According to r2SCAN meta-GGA, IrCu₂ [No. 12] has a density of 14.09 g/cc, a mean NN distance of 2.567 Å, a unit-cell parameter a of 8.180 Å, a b lattice parameter of 3.729 Å, a unit-cell edge length c of 5.172 Å and a lattice parameter β (conventional cell) of 107.4 deg. At the r2SCAN+rVV10 level, a-(HfO₂)₀.₆₁₄(TiO₂)₀.₂₅(Nb₂O₅)₀.₀₇₄(Al₂O₃)₀.₀₆₂ (remark: a learned potential made the glass) shows a density of 7.062 g/cc, an elastic modulus of 140.906 GPa, an average cation CN of 5.990, an average bond distance of 2.028 Å and a per-atom formation energy of -3.457 eV atom⁻¹. At the r2SCAN meta-GGA level, MgTa₂C [No. 160] shows a density of 10.56 g/cc, a mean NN distance of 2.398 Å, a unit-cell parameter a of 3.108 Å, a unit-cell edge length c of 22.45 Å and an average distance from the Ta site to its 3 nearest neighbors of 2.170 Å. According to r2SCAN+rVV10, a-(Ta₂O₅)₀.₆₈(Al₂O₃)₀.₃₂ (remark: a learned potential made the glass) has a density of 6.60 g/cc.